r2SCAN run on BaTaS3 (space group P6_3/mmc) finished: ratio of absorption cross-section to particle volume for a small sphere suspended in water at wavelengths of 400 to 700 nm = 8.0 μm²/μm³, ratio of absorption cross-section to particle volume for a small sphere suspended in water at wavelengths of 700 to 1350 nm = 8.7 μm²/μm³
r2SCAN run on CaTi2Pt2 (space group I4/mmm) finished: ratio of absorption cross-section to particle volume for a small sphere suspended in water at wavelengths of 400 to 700 nm = 19 μm²/μm³, ratio of absorption cross-section to particle volume for a small sphere suspended in water at wavelengths of 700 to 1350 nm = 7.5 μm²/μm³